DFT results

compound & symmetry & system & theory & remark & result \\
\hline
MgTaPt2 & Fm-3m & - & vdW-DF3-opt2 & - & bulk modulus 192 GPa \\
V6IrSi & Pm-3 & 193Ir Mössbauer spectrum & r2SCAN meta-GGA & - & isomer shift against Ir metal (Ir) 2.52 mm/s; quadrupole splitting (Ir) 0.00 mm/s \\
trisodium trithioarsenite (Na3AsS3) & P213 & - & r2SCAN meta-GGA & - & electron density of states mass 8.9 m_e; effective density of conduction states at 300 K 6.7e+20 per cm³; distance to the next conduction band 0.00 eV; hole mass 9.9 m_e; hole density of states mass 19 m_e; effective density of valence states at 300 K 2.1e+21 per cm³ \\
Rb3AgSe2 & R-3c & - & r²SCAN+rVV10 & - & hole mass (in the ab plane) 19 m_e; hole mass (along c) 12 m_e \\
CsFe2Se3 & Cmcm & at 300 K & r²SCAN+rVV10 & - & median speed (heat carriers along the worst direction) 0.94 km/s; median lifetime (heat carriers along the worst direction) 10 ps \\
HfMoAl & Cmcm & - & r2SCAN meta-GGA & - & width of the hyperbolic range of photon energy 0.00 eV; chroma C* 4; lightness L* 80.5; redness a* 1; yellowness b* 4; least plasma energy over polarisations 3.23 eV \\
Al (100) deposited on BaHBr (001) & - & - & r²SCAN+rVV10 & - & shortest distance across 3.11 Å; interface dipole -0.0962 eV \\
Li2NpPuBr8 & P-1 & - & r²SCAN+rVV10 shifted to the HSE06 gap & - & calculated onset above band gap 0.07 eV; onset of direct absorption at 10 per μm 2.92 eV; direct absorption at 589 nm 0.00 per μm; efficiency of an ideal solar cell 0.5 μm thick by direct absorption 6.6 % \\
LaYFe2Ge2Si4 & Amm2 & - & DFT (PBEsol) & - & lowest optical phonon at the zone centre (negative if imaginary) 96.82 cm⁻¹ \\
TiC (100) deposited on Cu2ZnSiTe4 (001) & - & - & r²SCAN+rVV10 & - & shortest distance across 1.94 Å; interface dipole 0.0783 eV \\
LaVO3 & R-3c & neutral V vacancy, 30-atom cell & HSE06 hybrid DFT & not the ground state & net spin moment of the cell 7 μB; largest spin moment on one atom 1.558 μB \\
InGaAlSb3 & Imm2 & - & r²SCAN with spin–orbit coupling & The undoped crystal's own electrons and holes change the coefficient by 10 μV/K or more up to 10¹⁸ per cm³ at 600 K and up to 10¹⁹ at 900 K, and the second set's often at heavier doping and lower temperature too. Those values, of which some even have their sign reversed, hang on the gap, and on giving electrons and holes the same relaxation time. r2SCAN usually makes a gap too narrow. HSE06 gives these bands a gap of 0.72 eV & undoped conductivity over relaxation time (a, 300 K) 0.00012 ×10¹⁸ per Ω m s; undoped conductivity over relaxation time (a, 600 K) 0.030 ×10¹⁸ per Ω m s; undoped conductivity over relaxation time (a, 900 K) 0.30 ×10¹⁸ per Ω m s; undoped conductivity over relaxation time (b, 300 K) 0.00012 ×10¹⁸ per Ω m s; undoped conductivity over relaxation time (b, 600 K) 0.027 ×10¹⁸ per Ω m s; undoped conductivity over relaxation time (b, 900 K) 0.25 ×10¹⁸ per Ω m s \\
Rb2HgF5 & C2/c & - & r²SCAN shifted to the HSE06 gap & - & calculated onset above band gap 0.05 eV; onset of direct absorption at 10 per μm 3.79 eV; direct absorption at 589 nm 0.36 per μm; efficiency of an ideal solar cell 0.5 μm thick by direct absorption 16.0 % \\
PrIr3Al2 & P6/mmm & - & r2SCAN meta-GGA & - & width of the hyperbolic range of photon energy 0.00 eV; chroma C* 3; lightness L* 82; redness a* -2; yellowness b* 2; least plasma energy over polarisations 3.39 eV \\
CuGa2/3C-SiC (001) contact & - & - & r²SCAN with HSE06 band edges & this method failed its lab check & electron barrier -0.01 eV; hole barrier 2.23 eV \\
PuIr6Si4 & P-6m2 & - & r2SCAN meta-GGA & - & mean Bader charge (Pu) 1.60 e; mean Bader charge (Ir) -1.05 e; mean Bader charge (Si) 1.18 e \\
MoFeP2 & P63/mmc & - & r²SCAN with spin–orbit coupling & - & magnetic anisotropy constant -1.39 MJ/m³; magnetic anisotropy energy -0.47 meV per magnetic atom \\
MgCd4S5 & R3m & S on Cd's site, site 3a at 0 0 0.4 & r²SCAN+rVV10 with HSE06 band edges & - & zero phonon line (hole capture at charge -2) 1.48 eV; relaxation energy (hole capture at charge -2) 0.43 eV; mean phonon energy (hole capture at charge -2) 27 meV; lower bound on the Huang Rhys factor (hole capture at charge -2) 15.9; classical barrier to nonradiative capture (hole capture at charge -2) 0.66 eV; emission peak if radiative (hole capture at charge -2) 1.06 eV \\
YNi2GeP & I4mm & - & r2SCAN meta-GGA & - & bulk modulus 142 GPa \\
Mg13Se7S6 & R-3 & temperature: 300 & Boltzmann equation in PET-MAD, on a structure that the potential relaxed and DFT didn't & - & share of the heat-carrying phonons' scattering that is by four-phonon collisions at 300 K by the Boltzmann equation in a learned potential 5.8 %; free path beyond which half of the heat is carried at 300 K by the Boltzmann equation in a learned potential 27.6 nm; lattice thermal conductivity along a at 300 K by the Boltzmann equation in a learned potential 2.67 W/(m K); lattice thermal conductivity along b at 300 K by the Boltzmann equation in a learned potential 2.67 W/(m K); lattice thermal conductivity along c at 300 K by the Boltzmann equation in a learned potential 3.09 W/(m K) \\
HfPt2 & I4/mmm & - & r²SCAN+rVV10 & - & volume 17 Å³ per atom \\
Sr3Ni2P3 & Cmcm & - & r2SCAN meta-GGA & - & permittivity at 633 nm (ε1) 5.7; permittivity at 633 nm (ε2) 11 \\
Na2TlVCl6 & P1 & - & r²SCAN+U+rVV10 & - & volume 25 Å³ per atom \\
Sc6Sn2CO & Fm-3m & - & r2SCAN meta-GGA & - & electrons per atom (filled shells, Sc 3d) 1.9; band centre from the Fermi level (filled shells, Sc 3d) -2.42 eV; electrons per atom (filled shells, Sn 5s) 1.4; band centre from the Fermi level (filled shells, Sn 5s) -8.43 eV; electrons per atom (filled shells, Sn 5p) 3.4; band centre from the Fermi level (filled shells, Sn 5p) -3.05 eV \\